{"compound": "RhTe3", "space_group": "C2/m", "method": "r2SCAN+D4", "cell volume per atom [Å^3/atom]": 27.1}
{"compound": "B2 LuAu", "space_group": "Pm-3m", "system": "-1.5% biaxial strain in the (001) plane", "method": "CHGNet 0.3.0 (machine-learned potential)", "frequency of the lowest Γ-point optical mode (negative values denote imaginary frequencies) [cm-1]": 54.27}
{"compound": "Cr2Cs2PtS4", "space_group": "Fmmm", "method": "DFT (PBE)", "calculated density [g cm⁻³]": 4.56, "energy relative to competing phases [meV/atom]": 40, "cohesive energy per atom [eV atom⁻¹]": 3.85}
{"compound": "LiYI3", "space_group": "P6322", "method": "r2SCAN+rVV10", "minimum ħω_p over polarizations [eV]": 0.98, "solar absorptance of a flat surface [%]": 77}
{"compound": "LaLuS3", "space_group": "Cmcm", "method": "r2SCAN meta-GGA", "magnetization M [Bohr magnetons per atom]": 0.00}
{"compound": "LuMgIn", "space_group": "P-62m", "method": "r2SCAN meta-GGA", "ρ(300 K) [μΩ-cm]": 23.0}
{"compound": "Ga2InLuO6", "space_group": "P-1", "system": "start: r²SCAN", "method": "GW (G₀W₀@r2SCAN)", "calculated E_g [eV]": 4.63}
{"compound": "BKO4Si", "space_group": "P6_3", "method": "the Bethe-Salpeter equation (on r2SCAN's bands)", "S_1 exciton binding energy (BSE) [eV]": 0.964, "offset above S_1 of the lowest singlet exciton that is not optically dark [meV]": 0.000, "ΔE_ST [meV]": 108.2}
{"compound": "Zr3P2Te2", "space_group": "R-3m", "method": "r2SCAN+rVV10, from the Fermi surface", "mean plasma energy ħω_p [eV]": 3.22}
{"compound": "Na3YH2O2", "space_group": "R-3m", "method": "r2SCAN meta-GGA", "cell volume per atom [Å^3/atom]": 13.8}
{"compound": "RhZr2", "space_group": "I4/mcm", "method": "r2SCAN+rVV10", "magnetization M [Bohr magnetons per atom]": 0.00}
{"compound": "Mn2O3", "space_group": "C2/c", "method": "r2SCAN+U", "calculated density [g cm⁻³]": 5.05, "energy relative to competing phases [meV/atom]": 35, "experiment": "Mn2O3 (phase not stated): density = 4.89 g/cm³ (298 K)"}